{"formula": "Sc3RuAl3Ge2", "sg": "P-62m", "xc": "r2SCAN", "ε″ (interband, 0.5 eV)": 15, "ε″ (interband, 0.75 eV)": 18, "ε″ (interband, 1 eV)": 24, "ε″ (interband, 1.25 eV)": 22, "ε″ (interband, 1.5 eV)": 18, "ε″ (interband, 2 eV)": 20}
{"formula": "Sc5Sn2Ge2", "sg": "Cmce", "case": "119Sn Mössbauer spectrum", "xc": "r2SCAN", "tin isomer shift referenced to SnO2 or CaSnO3 [mm/s]": 1.95, "quadrupolar splitting for Sn [mm/s]": -1.31, "Vzz(Sn) [×10²¹ V/m²]": 15.2, "ηQ(Sn)": 0.49}
{"formula": "Al40O60 glass (at.%)", "case": "scandium-for-aluminum substitution (Sc_Al)", "xc": "HSE06", "remark": "this method missed its lab check; a learned potential made the glass; only 2 of 6 sites gave a value", "standard deviation of the vertical +1 → 0 trap level above the valence band edge, taken over sites [eV]": 0.63}
{"formula": "Y6Cu2Ag", "sg": "Immm", "xc": "r2SCAN", "intensity reflection coefficient at 450 nm [%]": 53, "intensity reflection coefficient at 550 nm [%]": 54, "intensity reflection coefficient at 633 nm [%]": 59, "intensity reflection coefficient at 650 nm [%]": 59}